DFT results

At the HSE06+D3(BJ) level, ruthenium diselenide (C2/m) (sheared by +1.2% between the [001] and [010] axes) (remark: doubtful: the gap is so narrow that the bands may be crossed or inverted) shows a calculated smallest valence-to-conduction band gap at the same k-point of 0.432 eV. At the r2SCAN+U level, CaV4O10 (Pmm2) shows a ΔEf of -2.56 eV per atom. At the r2SCAN meta-GGA level, a hydrogen interstitial in yttrium carbodiimide (C2/m) shows a lattice volume expansion due to a single hydrogen interstitial of 1.5 Å³ and a total magnetic moment of the cell with one extra H atom relative to the pristine cell of 0.00 μ_B. According to r2SCAN meta-GGA, Fe2Rh5Cu (I4/mmm) has a Js of 1.02 T and a degree of spin polarisation at the Fermi energy of -7 %. In experiments on YH3 (P-3c1), the bulk modulus is 71.9 GPa (hexagonal (hcp metal sublattice), pressure derivative 5.0, equation of state fit). At the r2SCAN meta-GGA level, HoD3-type yttrium trihydride shows a bulk modulus of elasticity of 81.6 GPa. At the r2SCAN+rVV10 level, a P4/nmm CuMnAs(100)/I-42d CuPN2(110) junction shows a smallest cross-interface atomic separation of 1.95 Å and a potential step due to the interface dipole of -1.11 eV. According to r2SCAN+rVV10, silicon barium aluminum oxynitride glass (Si0.76Ba0.14Al0.1O1.408N0.268) (remark: a learned potential made the glass) has a ρ of 2.99 g/cm3. According to r2SCAN meta-GGA, FeNi5Pt6 (Cmmm) has a n(Fe 3d) per atom summed over filled states of 6.4, a mean energy of the filled iron 3d states measured from the Fermi level of -3.84 eV, a n(Ni 3d) per atom summed over filled states of 8.7, a mean energy of the filled nickel 3d states measured from the Fermi level of -2.07 eV, a n(Pt 5d) per atom summed over filled states of 9.0 and a mean energy of the filled platinum 5d states measured from the Fermi level of -3.73 eV.